AlBNP (space group P3m1) was studied in optB88-vdW, where its mean atomic volume equals 12 Å^3/atom.
Within r2SCAN meta-GGA, TiAlN2 (space group P4/mmm) is found to have a mean atomic volume of 9 Å^3/atom.